DFT results

compound, symmetry, theory, G [GPa], elastic modulus [GPa], Poisson's ratio, ρ [g cm⁻³], bulk modulus B [GPa], universal anisotropy index A^U
orthorhombic Cu3Si, Pmmn, DFT (r2SCAN), 66.2, 175, 0.32, 7.80, 163, 0.05
orthorhombic MnVF4, Cmmm, r2SCAN+U, 30.3, 82.5, 0.36, 3.91, 97.8, 3.6